Simulation summary

formula  symmetry  functional  volume of the unit cell (22 atoms) [Å³]  volume per atom [Å³]
Nb10Mo  C2/m  PET-OMat-S (machine-learned potential)  396.6  18.03